Heusler GaFeCo2; r²SCAN; cell volume (Z = 4) 182.4 Å³; volume per atom 11.40 Å³
CSe2 (I-42d); HSE; cell volume (12 atoms) 228.8 Å³
LaBiAl2O6 (R3); SG4; cell volume (hexagonal axes, 30 atoms) 323.8 Å³; volume per atom 10.79 Å³
Pd2PtCo (I-4m2); EAM (force field); cell volume 110.6 Å³; number of formula units Z 2; volume per atom 13.83 Å³
Ni2Cu2RhTa (Imm2); HSE; cell volume (Z = 2) 147.3 Å³; volume per atom 12.28 Å³
A-site-ordered perovskite Fe4Cu3GdO12; r2SCAN+U; cell volume (Z = 2) 402.4 Å³
NbVO4 (P-4m2); PET-OMat-S (machine-learned potential); cell volume 62.71 Å³; number of atoms in the cell 6; volume per atom 10.45 Å³
Sn5Ge4C3 (Cm); r²SCAN; cell volume 502.1 Å³; number of atoms in the cell 24
Ru2SmSiP (I4mm); GGA-PBE; cell volume 165.9 Å³; number of formula units Z 2
CuGdS2 (P21/c); GGA-PBEsol; cell volume (16 atoms) 290.4 Å³; volume per atom 18.15 Å³
chalcopyrite GaAgSe2; HSE; cell volume 401.2 Å³; number of formula units Z 4; volume per atom 25.07 Å³
AlLuLa2O6 (C2/m); MACE-MPA-0+D3(BJ) (machine-learned potential); cell volume 251.0 Å³; number of formula units Z 2
GaNiPdAu (Pmmm); DFT-LDA; cell volume (Z = 1) 54.53 Å³
Pb3BaO4 (Cmmm); r²SCAN; cell volume 297.6 Å³; number of formula units Z 2
WY6O12 (R-3); GGA-PBEsol; cell volume (hexagonal axes) 756.8 Å³; number of formula units Z 3; volume per atom 13.28 Å³
Ni2CoPd (P-6m2); PET-OMat-S (machine-learned potential); cell volume 48.46 Å³; number of formula units Z 1